Simulation summary

| Compound | Space group | Case | Theory | Remark | Result |
|---|---|---|---|---|---|
| monoclinic K2CaI2Br2 | Cm | - | r2SCAN+D4 | - | mean high-frequency relative permittivity 2.960; directionally averaged long-wavelength refractive index 1.720 |
| orthorhombic magnesium arsenide MgAs2 | Pna2_1 | - | DFT (LDA) | doubtful | mean high-frequency relative permittivity 9.462; directionally averaged long-wavelength refractive index 3.076 |
| rhombohedral Ga3BP4 | R3m | -1% uniaxial deformation along [0001] | r2SCAN+D3(BJ)-ATM | doubtful | mean high-frequency relative permittivity 9.561; directionally averaged long-wavelength refractive index 3.092 |
| cubic beryllium zinc sulfide BeZn3S4 | P-43m | uniaxial ε_[001] = +1.6%, ε⊥ = 0 | N12 | - | mean high-frequency relative permittivity 5.341; directionally averaged long-wavelength refractive index 2.311; double refraction (ne − no) 0.013 |
| monoclinic francium rubidium potassium hydride Fr2Rb3KH6 | Cm | - | DFT (r2SCAN) | - | mean high-frequency relative permittivity 2.853; directionally averaged long-wavelength refractive index 1.689 |
| Cd2Mg2STe3 | Amm2 | - | DFT (PBEsol) | doubtful | mean high-frequency relative permittivity 6.696; directionally averaged long-wavelength refractive index 2.588 |
| tetragonal CuGaSiTe4 | I-4 | - | DFT (PBEsol) | doubtful | mean high-frequency relative permittivity 12.54; directionally averaged long-wavelength refractive index 3.541 |
| tetragonal CsKRb2Li4Te4 | I4mm | - | HLE16 | - | mean high-frequency relative permittivity 3.552; directionally averaged long-wavelength refractive index 1.885; double refraction (ne − no) -0.076 |
| LuNbO4 | P2/c | - | DFT (PBEsol) | - | mean high-frequency relative permittivity 5.134; directionally averaged long-wavelength refractive index 2.266 |
| TlHBr2 | I4/mcm | - | DFT (PBEsol) | - | mean high-frequency relative permittivity 4.678; directionally averaged long-wavelength refractive index 2.163 |
| K2NiF4-type Rb2MgF4 | I4/mmm | - | AK13 | - | mean high-frequency relative permittivity 1.927; directionally averaged long-wavelength refractive index 1.388; double refraction (ne − no) -0.004 |
| Sr3Sc2Ag2O5Se2 | I4/mmm | - | DFT (r2SCAN) | - | mean high-frequency relative permittivity 5.281; directionally averaged long-wavelength refractive index 2.298 |
| trigonal calcium indium aluminum fluoride CaInAlF6 | P312 | - | DFT (r2SCAN) | - | mean high-frequency relative permittivity 2.310; directionally averaged long-wavelength refractive index 1.520; double refraction (ne − no) -0.011 |
| Y2Sc2GaN5 | Immm | - | DFT (PBEsol) | doubtful | mean high-frequency relative permittivity 11.29; directionally averaged long-wavelength refractive index 3.360 |
| tetragonal InGaAlBSb4 | I-4 | - | DFT (r2SCAN) | doubtful | mean high-frequency relative permittivity 13.95; directionally averaged long-wavelength refractive index 3.735 |
| BaCaSnF8 | Cm | - | DFT (r2SCAN) | - | mean high-frequency relative permittivity 2.163; directionally averaged long-wavelength refractive index 1.471 |
| tetragonal TlInCd2F4Cl2 | I4mm | - | DFT (LDA) | - | mean high-frequency relative permittivity 3.793; directionally averaged long-wavelength refractive index 1.948 |